We ran r2SCAN on the yttrium copper selenide YCuSe2 (P3m1) and found that its lowest optical phonon at the zone centre (negative if imaginary) is 79.21 cm⁻¹. When the rhodium zinc germanide Rh2Zn2Ge (P4/mbm) is calculated with r2SCAN, the colour CIELAB (L*) is 74, the colour CIELAB (a*) is 3, the colour CIELAB (b*) is 2 and the colour CIELAB (C*) is 4. We ran r2SCAN on the vanadium iron silicide V4Fe3Si (Fmm2) (without spin polarization) and found that its density is 6.80 g/cm³, its cohesive energy is 4.57 eV/atom and its states at Fermi level is 0.743 per eV per atom. We ran r2SCAN on intermetallic TiMoTc2 (Fm-3m) and found that its volume is 14.8 Å³/atom.